{"formula": "BaZnS₂", "sg": "Pnma, orthorhombic", "xc": "r²SCAN+rVV10", "mean Bader basin volume (Ba) [Å³]": 25.9, "mean Bader basin volume (Zn) [Å³]": 13.1, "mean Bader basin volume (S) [Å³]": 29.4}
{"formula": "C₃₀H₄₁KO₆Si", "sg": "R3m, rhombohedral", "xc": "r²SCAN+rVV10", "mean Bader basin volume (K) [Å³]": 20.1, "mean Bader basin volume (H) [Å³]": 7.4, "mean Bader basin volume (Si) [Å³]": 4.8, "mean Bader basin volume (C) [Å³]": 10.4, "mean Bader basin volume (O) [Å³]": 12.8}